Calculated properties

Crystal & Space group & Theory & Result \\
\hline
Ge2SnC2 & Ima2 & GGA-PBEsol & volume of the conventional unit cell 322.5 Å³; number of formula units Z 4 \\
C5H6N2O5 & P-1 & HSE06+D3(BJ) & volume of the conventional unit cell 340.8 Å³; number of formula units Z 2 \\
Na2EuInSb2 & Pmc2_1 & r²SCAN+rVV10 & volume of the conventional unit cell (Z = 2) 356.5 Å³; volume per atom 29.71 Å³ \\
chalcopyrite MgSnAs2 & - & GGA-PBE & volume of the conventional unit cell (Z = 4) 457.3 Å³ \\
ReMoO6 & Amm2 & rVV10 & volume of the conventional unit cell 202.0 Å³; number of atoms in the cell 16; volume per atom 12.62 Å³ \\
AgRbSn2O3 & R-3m & r²SCAN & volume of the conventional unit cell (hexagonal axes, Z = 3) 427.6 Å³ \\
BaPt2Li4 & I4/mmm & SCAN & volume of the conventional unit cell 235.8 Å³; number of formula units Z 2 \\
Sc2Ti2ReAl3 & I-4m2 & r²SCAN & volume of the conventional unit cell 271.5 Å³; number of atoms in the cell 16; volume per atom 16.97 Å³ \\
ZrBe2 & P6/mmm & r²SCAN+rVV10 & volume of the conventional unit cell (3 atoms) 40.77 Å³; volume per atom 13.59 Å³ \\
Au2Ag2In3Sn5 & Fmm2 & r²SCAN+SOC & volume of the conventional unit cell 1181 Å³; number of atoms in the cell 48 \\
Sc6Sn2N & P-3m1 & BLYP & volume of the conventional unit cell 189.1 Å³; number of atoms in the cell 9 \\
1T-HfSe2 & - & SCAN+rVV10 & volume of the conventional unit cell 74.97 Å³; number of formula units Z 1 \\
Ti3TaGa2N2 & P3m1 & SG4 & volume of the conventional unit cell (8 atoms) 103.3 Å³; volume per atom 12.91 Å³ \\
Na2NiO3 & Fddd & r²SCAN+U & volume of the conventional unit cell (96 atoms) 944.6 Å³; volume per atom 9.840 Å³ \\
LuPt2Si2 & I4/mmm & PET-OMat-S (machine-learned potential) & volume of the conventional unit cell 169.8 Å³; number of formula units Z 2 \\
Sr4Bi2O & I4/mmm & LDA & volume of the conventional unit cell (Z = 2) 413.1 Å³; volume per atom 29.51 Å³ \\
LaTaAs & P4/nmm & MS-PBEl & volume of the conventional unit cell (Z = 2) 135.8 Å³ \\
YPtSb & P6_3mc & r²SCAN & volume of the conventional unit cell (Z = 2) 134.8 Å³ \\
Sc5SnSe4 & I4/m & r²SCAN & volume of the conventional unit cell 430.7 Å³; number of formula units Z 2 \\
HfS2 & R-3m & r²SCAN+D3(BJ)-ATM & volume of the conventional unit cell (hexagonal axes, Z = 3) 207.6 Å³ \\
MoSiC2 & P63mc & r²SCAN & volume of the conventional unit cell 92.97 Å³; number of atoms in the cell 8 \\
MoRh9 & P-6m2 & PET-MAD-S 1.6 (machine-learned potential) & volume of the conventional unit cell 139.7 Å³; number of atoms in the cell 10 \\
NiAl4 & C2/m & EAM (force field) & volume of the conventional unit cell 144.3 Å³; number of atoms in the cell 10 \\
Ga2Al2PAs3 & R3m & B1WC & volume of the conventional unit cell (hexagonal axes) 523.3 Å³; number of atoms in the cell 24 \\
Sr3TiVO7 & I4mm & r²SCAN+U & volume of the conventional unit cell 307.0 Å³; number of formula units Z 2; volume per atom 12.79 Å³ \\
SrLuO4 & Cm & HSE & volume of the conventional unit cell (12 atoms) 177.3 Å³ \\
Sr2IrNbO6 & P21/c & r²SCAN & volume of the conventional unit cell (Z = 2) 252.2 Å³; volume per atom 12.61 Å³ \\
chalcopyrite CuGaTe2 & - & PBEsol+U & volume of the conventional unit cell 431.0 Å³; number of formula units Z 4; volume per atom 26.94 Å³ \\
ZrNbSe3Te & Pm & r²SCAN+rVV10 & volume of the conventional unit cell 298.0 Å³; number of atoms in the cell 12 \\
IrCu3Al8 & C222 & GGA-PBE & volume of the conventional unit cell (24 atoms) 365.6 Å³ \\
Cu2HgGeS2Te2 & Fmm2 & MACE-MPA-0 (machine-learned potential) & volume of the conventional unit cell (32 atoms) 803.1 Å³; volume per atom 25.10 Å³ \\
NiCu4 & C2/m & GGA-PBEsol & volume of the conventional unit cell 110.8 Å³; number of atoms in the cell 10 \\